Formula & Space group & Method & Remark & Result \\
\hline
Fe–Ge–B amorphous alloy (76 at.% Fe, 12 at.% Ge and 12 at.% B) & - & r2SCAN & a learned potential made the glass & density 7.537 g/cm³; mean coordination 12.135; mean bond length 2.532 Å; formation energy 0.051 eV/atom \\
titanium copper silicide TiCu3Si3 & Cmcm & r2SCAN & - & density 5.93 g/cm³; energy above competing phases 118 meV/atom; cohesive energy 4.50 eV/atom; states at Fermi level 0.23 per eV per atom \\
sodium calcium nitride NaCaN4 & P4/mmm & PBEsol & - & density 2.46 g/cm³; energy above competing phases 143 meV/atom; states at Fermi level 0.57 per eV per atom \\
Ba4Ir6O19 & I23 & r2SCAN & - & density 7.94 g/cm³; energy above competing phases -9 meV/atom; cohesive energy 5.19 eV/atom \\